DFT results

Cd6SSe5 [Cm] / optB88-vdW / cell volume (24 atoms): 703.6 Å³
Au7Cu [Fm-3m] / GGA-PBEsol / cell volume (Z = 4): 525.9 Å³
BeV5B3P3 [P3m1] / r2SCAN+rVV10 / cell volume (12 atoms): 126.6 Å³
B2 CdSc [Pm-3m] / r2SCAN+rVV10 / cell volume (Z = 1): 43.10 Å³